Calculated properties

formula  symmetry  functional  remark  formation energy [eV per atom]
trigonal ordered AlAs0.25P0.75  P3m1, #156  SCAN  doubtful: it includes the strain energy of another functional's geometry  -0.71
Ni14PdPt  Amm2  r²SCAN  -  0.02